compound; space group; case; method; remark; result
Sc3RhIr2Ge3; Amm2; cell parameters taken from Sc3RhCo2Ge3; r2SCAN; -; "mean distance to the closest neighbouring atom 2.565 angstrom; mean distance between the iridium site and the 12 closest atoms 2.790 angstrom"
Hf3ZrS8; R-3m; ultrathin sheet, 2 monolayers; HSE06+D3; -; "mean distance to the closest neighbouring atom 2.536 angstrom; out-of-plane distance between the outermost atoms 9.029 angstrom; mean layer spacing 6.158 angstrom"
CdHg2Zn2Te5; R3m; cell parameters taken from MgHg2Zn2Te5; r2SCAN; -; "mean distance to the closest neighbouring atom 2.720 angstrom; mean distance between the cadmium site and the 4 closest atoms 2.802 angstrom"
wurtzite-derived Mg2SbN3; Cmc2_1; ε = -2.4% along [001], all other strain components zero; r2SCAN; -; "mean distance to the closest neighbouring atom 1.997 angstrom; distance from nitrogen to the closest atom in its first coordination shell 1.948 angstrom; longest N–neighbour distance in the first coordination sphere 2.143 angstrom"
Sr5Ga2; C2/c; (001) surface, 8.1 Å film; r2SCAN; -; "mean distance to the closest neighbouring atom 3.200 angstrom; slab thickness d between the centres of the outermost atoms 6.769 angstrom; closest atom–atom distance 3.049 angstrom"
BeZnSn2As4; I-4; (100) surface, film thickness 14.3 Å; HSE06; -; "mean distance to the closest neighbouring atom 2.392 angstrom; slab thickness d between the centres of the outermost atoms 14.45 angstrom; closest atom–atom distance 2.235 angstrom"
RuFeIr3; C2/m; (001) surface, film thickness 10.2 Å; PBEsol; -; "mean distance to the closest neighbouring atom 2.580 angstrom; slab thickness d between the centres of the outermost atoms 8.224 angstrom; closest atom–atom distance 2.565 angstrom"
HfTiSSe2Te; Pm; [001]–[010] shear strain: +2.25%; r2SCAN+D3(BJ); doubtful: the cells may differ in a second way, such as a distortion that only some of them made, so their differences needn't come from the stated change; "mean distance to the closest neighbouring atom 2.543 angstrom; distance from hafnium to the closest atom in its first coordination shell 2.507 angstrom; longest Hf–neighbour distance in the first coordination sphere 2.872 angstrom"
Ti4MnIr; -; (110)-cut slab, thickness ~8 Å, Pt replacing the outermost Ir atoms; PBEsol; -; "mean distance to the closest neighbouring atom 2.510 angstrom; out-of-plane distance between the outermost atoms 6.462 angstrom; shortest interatomic distance between a substituted site and the remainder of the film 2.608 angstrom"
Ga5Sb3N7As; P3m1; cell parameters taken from Ga5Al3N7As; r2SCAN+rVV10; -; "mean distance to the closest neighbouring atom 1.953 angstrom; mean distance between the antimony site and the 4 closest atoms 2.204 angstrom"
KRb3Li4Te4; I4mm; -1.5% equibiaxial strain in (001), other strain components zero; HSE06; -; "mean distance to the closest neighbouring atom 3.094 angstrom; distance from rubidium to the closest atom in its first coordination shell 3.613 angstrom; longest Rb–neighbour distance in the first coordination sphere 3.745 angstrom"
SnSiGe2; P-4m2; -2.25% equibiaxial strain in (001), other strain components zero; r2SCAN; -; "mean distance to the closest neighbouring atom 2.446 angstrom; distance from silicon to the closest atom in its first coordination shell 2.403 angstrom; longest Si–neighbour distance in the first coordination sphere 2.403 angstrom"
moganite (silicon dioxide); C2/c; [010]–[001] shear strain: +1.5%; r2SCAN; -; "mean distance to the closest neighbouring atom 1.612 angstrom; distance from silicon to the closest atom in its first coordination shell 1.611 angstrom; longest Si–neighbour distance in the first coordination sphere 1.622 angstrom"
Pb2Sn2SSe3; P4mm; (110) surface, film thickness 11.9 Å; PBEsol; -; "mean distance to the closest neighbouring atom 2.756 angstrom; slab thickness d between the centres of the outermost atoms 8.948 angstrom; closest atom–atom distance 2.704 angstrom"
RbRhTe2; R-3m; cell parameters taken from KRhTe2; HSE06; -; "mean distance to the closest neighbouring atom 2.885 angstrom; mean distance between the rubidium site and the 6 closest atoms 3.520 angstrom"
NiZn2Si; I-4m2; cell parameters taken from NiCu2Si; PBEsol; -; "mean distance to the closest neighbouring atom 2.486 angstrom; mean distance between the zinc site and the 12 closest atoms 2.502 angstrom"
Ga2Al3O8; C2/m; (100) surface, 13.5 Å film; r2SCAN; -; "mean distance to the closest neighbouring atom 1.835 angstrom; slab thickness d between the centres of the outermost atoms 11.59 angstrom; closest atom–atom distance 1.780 angstrom"
Ta2Se3; P21/m; -3% biaxial strain in the (010) plane, other dimensions held; r2SCAN; -; "mean distance to the closest neighbouring atom 2.547 angstrom; distance from selenium to the closest atom in its first coordination shell 2.492 angstrom; longest Se–neighbour distance in the first coordination sphere 2.890 angstrom"
WFe2; Fd-3m; -; r2SCAN; -; "mean distance to the closest neighbouring atom 2.524 angstrom; length of lattice vector a 6.750 angstrom; mean distance between the iron site and the 6 closest atoms 2.386 angstrom"
Sc3Te2Se2; C2/m; (110) surface, 7.4 Å film; r2SCAN; -; "mean distance to the closest neighbouring atom 2.675 angstrom; slab thickness d between the centres of the outermost atoms 6.483 angstrom; closest atom–atom distance 2.602 angstrom"
Sr3BN3; P4/mmm; cell parameters taken from Ca3BN3; r2SCAN; -; "mean distance to the closest neighbouring atom 1.929 angstrom; average first-shell bond length around the Sr site 2.520 angstrom"
Sr2Bi2O7; Imma; ε = -2.4% along [001], all other strain components zero; HSE06; -; "mean distance to the closest neighbouring atom 2.123 angstrom; distance from oxygen to the closest atom in its first coordination shell 2.018 angstrom; longest O–neighbour distance in the first coordination sphere 2.124 angstrom"
CaCoOS; Cmc21; +1.5% shear strain between [010] and [100]; r2SCAN; -; "mean distance to the closest neighbouring atom 2.071 angstrom; distance from calcium to the closest atom in its first coordination shell 2.270 angstrom; longest Ca–neighbour distance in the first coordination sphere 2.277 angstrom"
LaYBi; P4/nmm; (100) surface, film thickness 11.5 Å; r2SCAN; -; "mean distance to the closest neighbouring atom 3.313 angstrom; slab thickness d between the centres of the outermost atoms 9.624 angstrom; closest atom–atom distance 3.233 angstrom"
CaMn3SiGe3O12; R-3; on the lattice of CaCu3SiGe3O12; HSE06; -; "mean distance to the closest neighbouring atom 1.892 angstrom; mean distance between the manganese site and the 4 closest atoms 2.082 angstrom"
Mg2PtSi; P63/mmc; on the lattice of Mg2PtAl; r2SCAN; -; "mean distance to the closest neighbouring atom 2.675 angstrom; mean distance between the silicon site and the 3 closest atoms 2.513 angstrom"
Pt3Au7; Amm2; cell parameters taken from Pt3Pd7; r2SCAN; -; "mean distance to the closest neighbouring atom 2.756 angstrom; mean distance between the gold site and the 12 closest atoms 2.775 angstrom"
Re5Fe3; Cmmm; cell parameters taken from Mn5Fe3; PBEsol; doubtful; "mean distance to the closest neighbouring atom 2.376 angstrom; mean distance between the rhenium site and the 12 closest atoms 2.437 angstrom"
Pb4PBiO; I4mm; cell parameters taken from Ba4PBiO; r2SCAN; -; "mean distance to the closest neighbouring atom 2.599 angstrom; average first-shell bond length around the Pb site 2.563 angstrom"
NiCuAsO; P4/nmm; cell parameters taken from PdCuAsO; r2SCAN; -; "mean distance to the closest neighbouring atom 2.153 angstrom; mean distance between the nickel site and the 8 closest atoms 2.546 angstrom"
CsSrBiBr6; P-31c; cell parameters taken from CsCaBiBr6; HSE06; -; "mean distance to the closest neighbouring atom 2.962 angstrom; mean distance between the strontium site and the 6 closest atoms 3.025 angstrom"
Ag3Cu; P6_3/mmc; (10-10) surface, film thickness 9.7 Å; r2SCAN; -; "mean distance to the closest neighbouring atom 2.762 angstrom; slab thickness d between the centres of the outermost atoms 8.026 angstrom; closest atom–atom distance 2.748 angstrom"